Crystal & Space group & Theory & Unit cell volume [Å³] & Number of formula units Z & Volume per atom [Å³] \\
\hline
KZnN & P$\bar{6}$m2 & r2SCAN meta-GGA & 49.26 & 1 & 16.42 \\